Simulation summary

When unstrained C (diamond, Fd-3m) is measured, the refractive index is 2.417 (average index). HSE06+BSE gives C in Fd-3m (+2.4% biaxial strain in the (110) plane, other dimensions held) a refractive index at 589 nm with excitons of 2.546.
G0W0+BSE predicts that Ba$_2$CdB$_2$O$_6$ in No. 12 has a refractive index at 589 nm with excitons of 1.876.
HSE06+BSE gives β-NaFeO2-type MgSiN$_2$ ((100) biaxial strain, ε$_∥$ = +2.25%, ε$_⊥$ = 0) a refractive index at 589 nm with excitons of 2.169.
G0W0+BSE predicts that SrGeN$_2$ in No. 122 has a refractive index at 589 nm with excitons of 2.427.
HSE06+BSE predicts that Li$_2$MgBr$_4$ in No. 65 (+1.6% strain applied along the [010] axis) has a refractive index at 589 nm with excitons of 2.024.
HSE06+BSE predicts that Ga5AlB2N8 in P3m1 (at 12 GPa) has a refractive index at 589 nm with excitons of 2.299.
HSE06+BSE predicts that GaSbO3 in R3m has a refractive index at 589 nm with excitons of 2.305.
HSE06+BSE gives HfSnO$_4$ in No. 11 a refractive index at 589 nm with excitons of 2.220.
HSE06+BSE gives Sr2BiNbO6 in C2/m a refractive index at 589 nm with excitons of 2.582.